Calculated properties

C8H14O10S2 [P21] by r2SCAN+rVV10 -> a-axis hole effective mass 3.2 m_0, hole effective mass along the b axis 8.5 m_0